r2SCAN+rVV10 run on MnHf4S8 in F-43m, wavelength: 555, thickness: 200 finished: least plasma energy over polarisations = 2.64 eV, ratio of the second-greatest to the greatest of the three principal plasma energies = 1, reflectance at 555 nm = 21 %, plasmonic quality −ε1/ε2 at 555 nm = 0.00, lightness L* = 53, redness a* = -1
r2SCAN run on Ba3La2Te10 in I4/mmm finished: least plasma energy over polarisations = 0.32 eV, ratio of the second-greatest to the greatest of the three principal plasma energies = 1, share of sunlight that a flat surface absorbs = 46 %, plasmonic quality −ε1/ε2 at 1064 nm = 3.39, reflectance at 1064 nm = 68 %, contrast of the reflectance between polarisations at 1064 nm = 72 points
r2SCAN run on tetragonal MgNaRbSb in No. 129 finished: least plasma energy over polarisations = 0.19 eV, ratio of the second-greatest to the greatest of the three principal plasma energies = 1, share of sunlight that a flat surface absorbs = 71 %, plasmonic quality −ε1/ε2 at 555 nm = 0.00, reflectance at 555 nm = 24 %